DFT results

r2SCAN+D3(BJ) gives 1T-PtS2 a cell volume V (3 atoms) of 55.59 Å³.

r2SCAN gives HfTiNiSi3 (space group No. 38) a cell volume V of 178.0 Å³ and a number of formula units Z of 2.

PBEsol gives In2GaAlAs4 (space group No. 82) a cell volume V (16 atoms) of 404.2 Å³.

r2SCAN+rVV10 gives BaYAgTe3 (space group No. 63) a cell volume V of 769.2 Å³ and a number of atoms in the cell of 24.

HSE06 gives Co3PtAl4 (space group No. 146) (remark: doubtful) a cell volume V (hexagonal axes, Z = 3) of 324.7 Å³.

PBEsol gives SiSn (space group No. 156) a cell volume V of 160.6 Å³, a number of formula units Z of 3 and a volume per atom of 26.76 Å³.

HSEsol predicts that BaAgP (space group P63/mmc) has a cell volume V (Z = 2) of 151.4 Å³.

PBE gives PbSi (space group No. 186) a cell volume V of 123.6 Å³, a number of formula units Z of 2 and a volume per atom of 30.91 Å³.

r2SCAN gives Hf3Cu2Al7 (space group No. 166) a cell volume V (hexagonal axes) of 577.8 Å³, a number of formula units Z of 3 and a volume per atom of 16.05 Å³.

HSE06 predicts that La2PtMgN (space group No. 123) has a cell volume V (Z = 1) of 106.9 Å³.

HSE06 predicts that Mg2ZrPbO6 (space group No. 146) has a cell volume V (hexagonal axes) of 350.8 Å³, a number of formula units Z of 3 and a volume per atom of 11.69 Å³.

r2SCAN+rVV10 predicts that In2ClF (space group No. 11) has a cell volume V of 195.0 Å³ and a number of formula units Z of 2.

r2SCAN gives Sn6GeSi5 (space group No. 156) a cell volume V (Z = 1) of 328.3 Å³.

r2SCAN predicts that ZrV2Pd9 (space group No. 166) has a cell volume V (hexagonal axes) of 543.6 Å³, a number of formula units Z of 3 and a volume per atom of 15.10 Å³.

r2SCAN+rVV10 gives Y2Se3 (space group No. 167) a cell volume V (hexagonal axes, 30 atoms) of 856.2 Å³.

PBEsol predicts that Pt2Pd2GeSi3 (space group Pm) has a cell volume V of 120.5 Å³ and a number of formula units Z of 1.

r2SCAN gives Hf6Zr2C (space group Fm-3m) a cell volume V (Z = 4) of 741.6 Å³.

r2SCAN gives In4AlPSb4 (space group No. 160) a cell volume V (hexagonal axes) of 962.6 Å³ and a number of formula units Z of 3.

r2SCAN gives BeZnSn2As4 (space group I-4) a cell volume V of 379.8 Å³, a number of formula units Z of 2 and a volume per atom of 23.74 Å³.

PBEsol gives A15 Nb3Pt (space group Pm-3n) a cell volume V (Z = 2) of 134.7 Å³.

PBEsol predicts that ζ′-Ag2Ga has a cell volume V (Z = 3) of 146.3 Å³.

PBEsol predicts that cubic RbCdF3 has a cell volume V (5 atoms) of 86.46 Å³.

PBE gives NaCl-type LiH a cell volume V of 64.39 Å³ and a number of atoms in the cell of 8.

HSE06 predicts that Mg4Ga4P3N (space group No. 107) has a cell volume V of 429.8 Å³, a number of formula units Z of 2 and a volume per atom of 17.91 Å³.

PET-OMat-S (machine-learned potential) predicts that Co9Mn5 (space group No. 156) has a cell volume V of 146.7 Å³ and a number of atoms in the cell of 14.

r2SCAN predicts that Cr7Ge (space group No. 200) has a cell volume V (Z = 1) of 93.21 Å³.

PBEsol gives CdZn3SeTe3 (space group No. 38) a cell volume V (16 atoms) of 448.0 Å³ and a volume per atom of 28.00 Å³.

r2SCAN gives Cu3Au-type Pt3In a cell volume V of 64.68 Å³ and a number of atoms in the cell of 4.

r2SCAN+D3(BJ) gives HfSnO4 (space group No. 141) a cell volume V (24 atoms) of 309.7 Å³.

rev-vdW-DF2 gives SnSSe (space group No. 31) a cell volume V (12 atoms) of 296.9 Å³.

OFR2 gives Ta2AlC MAX phase (space group No. 194) a cell volume V of 113.3 Å³, a number of formula units Z of 2 and a volume per atom of 14.16 Å³.

r2SCAN+rVV10 gives Zr2Ta2SnC3Sb (space group No. 160) a cell volume V (hexagonal axes, Z = 3) of 439.6 Å³.